First-principles data

ordered Si0.5Ge0.5 in Imm2, No. 44 by AM05 -> conventional cell volume (20 atoms) 433.5 Å³
Eu2(AsO4)(CO3) in P-1, No. 2 by r2SCAN -> cell volume V (22 atoms) 283.6 Å³
ordered Si0.5Sn0.5 in I2_13, No. 199 by PBEsol -> unit-cell volume 364.7 Å³, number of atoms in the cell 16
strontium lanthanum oxide Sr3La4O9 in R3, No. 146 by HSE06 -> cell volume (hexagonal axes) 890.8 Å³, number of formula units Z 3